Calculated properties

monoclinic AgCuF$_4$ (P2$_1$/c, #14) by DFT-r2SCAN -> mean atomic volume 13.0 A^3/atom
trigonal HgMg$_3$S$_3$Te (P3m1, #156) by DFT-PBEsol -> mean atomic volume 25.7 A^3/atom